Calculated properties

Compound, Symmetry, Method, Result
BeZn2Te3, #44, r2SCAN, cell volume V (Z = 2) 317.6 Å³
YPt7, #225, r2SCAN, cell volume V (32 atoms) 518.7 Å³
Hf3AlN, #63, r2SCAN, cell volume V (Z = 4) 332.4 Å³; volume per atom 16.62 Å³
Sn2O3, #45, r2SCAN+rVV10, cell volume V 604.8 Å³; number of formula units Z 8
YSi2NbO8, I-4m2, r2SCAN, cell volume V (Z = 2) 265.4 Å³; volume per atom 11.06 Å³
LaMg2Zn2In2, #166, r2SCAN, cell volume V (hexagonal axes) 491.4 Å³; number of formula units Z 3; volume per atom 23.40 Å³
BaSrHf2O6, #123, PET-OMat-S+D3(BJ) (machine-learned potential), cell volume V 142.7 Å³; number of formula units Z 1
SbSBr, #62, vdW-DF-cx, cell volume V 312.1 Å³; number of atoms in the cell 12; volume per atom 26.01 Å³
TlAuI6, #2, r2SCAN+rVV10, cell volume V (Z = 1) 318.8 Å³
YMg3Zn8, #160, r2SCAN, cell volume V (hexagonal axes) 607.0 Å³; number of formula units Z 3
Ni12SiAs3, #123, r2SCAN, cell volume V 176.0 Å³; number of formula units Z 1; volume per atom 11.00 Å³
MnFeSi4, #123, PBEsol, cell volume V 74.59 Å³; number of formula units Z 1; volume per atom 12.43 Å³